Q: What does r²SCAN, against HSE06's band edges give for Na at the Ca position in calcium yttrium oxide (CaY2O4) (Fd-3m)?
A: The acceptor energy level E_A measured from the top of the valence band is 1.06 eV and the energy separation between the deepest defect level and the nearest band edge is 1.06 eV.

Task: estimate the a hydrogen-like model (on r²SCAN+rVV10's band mass) result for an Ag vacancy in silver indium gallium selenide (Ag3InGa2Se6) (I-4) (remark: a hydrogen-like estimate).
Answer: acceptor energy level E_A measured from the top of the valence band 0.05 eV and energy separation between the deepest defect level and the nearest band edge 0.05 eV